Computed values

formula & space group & method & vibrational free energy at 50 K [meV/atom] & vibrational free energy at 100 K [meV/atom] & vibrational free energy at 200 K [meV/atom] & vibrational free energy at 298 K [meV/atom] & vibrational free energy at 600 K [meV/atom] & vibrational free energy at 1000 K [meV/atom] \\
\hline
scandium germanide (ScGe$_{2}$) & Cmcm & r²SCAN & 30 & 27 & 9 & -21 & -153 & -389 \\
P4 Si2 Sr3 & C2/c & r2SCAN+rVV10 & 41 & 38 & 23 & -2 & -121 & -336 \\
Nd2O2S & P-3m1 & r²SCAN & 48 & 46 & 33 & 11 & -95 & -293 \\
F1 O4 Se1 Y1 & C2/m & r²SCAN & 69 & 67 & 56 & 38 & -55 & -231 \\
Cr3 Cu2 Ge1 S8 & R-3m & r²SCAN & 44 & 42 & 30 & 8 & -100 & -301 \\
Cs2PO3F & Pnma & r²SCAN & 62 & 57 & 36 & 6 & -119 & -340 \\
ε-Cu$_{3}$Sb & Pmmn & r²SCAN & 21 & 15 & -10 & -48 & -207 & -477 \\
Ga2 Mg1 N4 Si1 & I-42m & r²SCAN & 89 & 88 & 83 & 72 & 8 & -130 \\
ordered Sr$_{0.5}$Ca$_{0.5}$Al$_{2}$O$_{4}$ & Imm2 & r²SCAN & 80 & 79 & 71 & 57 & -21 & -176 \\
Ag2 Cd1 Se2 Si1 Te2 & C2 & r2SCAN+rVV10 & 23 & 15 & -14 & -54 & -220 & -499 \\
Zr3N4 & R-3m & r²SCAN & 69 & 67 & 58 & 42 & -43 & -211 \\
S1 Se2 Y2 & Immm & r2SCAN+rVV10 & 29 & 24 & 4 & -27 & -166 & -410 \\
B6 Ba2 Ca1 O12 & R-3 & r²SCAN & 106 & 105 & 96 & 81 & 7 & -140 \\
Co(C$_{10}$H$_{8}$N$_{2}$)(C$_{2}$O$_{4}$) & C2 & r2SCAN+rVV10 & 190 & 189 & 183 & 174 & 125 & 22 \\
H2 O6 S1 Th1 & Pnma & r²SCAN & 125 & 124 & 115 & 100 & 24 & -125 \\
calcium palladium arsenide (CaPd$_{2}$As$_{2}$) & I4/mmm & r²SCAN & 23 & 17 & -8 & -45 & -202 & -469 \\